Simulation summary

When KBaCoH6 (space group F-43m) is calculated with r2SCAN meta-GGA, the volume of the conventional unit cell (Z = 4) is 476.6 Å³ and the volume per atom is 13.24 Å³.
When Ge4F4I3Br (space group Cm) is calculated with rVV10, the volume of the conventional unit cell is 597.4 Å³ and the number of atoms in the cell is 24.
We ran r2SCAN meta-GGA on Sr2GeTcO6 (space group P21/c) and found that its volume of the conventional unit cell (20 atoms) is 234.6 Å³.
We ran PET-OMAD-S (machine-learned potential) on δ3-MoN and found that its volume of the conventional unit cell is 157.1 Å³, its number of atoms in the cell is 16 and its volume per atom is 9.820 Å³.
We ran PET-OMAD-S (machine-learned potential) on ordered Cd0.5Zn0.5S0.5Se0.5 (space group R3m) and found that its volume of the conventional unit cell (hexagonal axes, 12 atoms) is 281.6 Å³.
When InFeLa2 (space group P4/mmm) is calculated with r2SCAN meta-GGA (remark: doubtful: it relaxed to a cell whose proportions differ from the given one's by over 8%), the volume of the conventional unit cell (Z = 1) is 111.0 Å³ and the volume per atom is 27.75 Å³.
We ran r2SCAN meta-GGA on BiSc4Sb3S4 (space group I4mm) and found that its volume of the conventional unit cell (24 atoms) is 553.6 Å³.
When B2 KI is calculated with DFT (PBE), the volume of the conventional unit cell (2 atoms) is 82.00 Å³.
When CoFe (space group Pm-3m) is calculated with DFT (PBEsol), the volume of the conventional unit cell (2 atoms) is 21.89 Å³ and the volume per atom is 10.94 Å³.
When V5Re2B8 (space group Immm) is calculated with DFT (PBE), the volume of the conventional unit cell (30 atoms) is 272.1 Å³.
When ThCr2Si2-type Ni2BaAs2 is calculated with DFT (PBE), the volume of the conventional unit cell is 205.1 Å³ and the number of formula units Z is 2.
When ordered Zr0.5Ti0.5TaMo3 (space group Amm2) is calculated with DFT (PBEsol), the volume of the conventional unit cell is 325.2 Å³ and the number of atoms in the cell is 20.